Calculated properties

orthorhombic Y2CuAgSn (Amm2), at 6 GPa
functional: r2SCAN
lowest optical phonon frequency at Γ (imaginary shown as negative): 82.78 cm⁻¹

FeCr2O8(NO2) (C2/m)
functional: r2SCAN with spin–orbit coupling
magnetocrystalline anisotropy constant: 0.065 MJ/m³
magnetocrystalline anisotropy (MCA): 0.071 meV per magnetic atom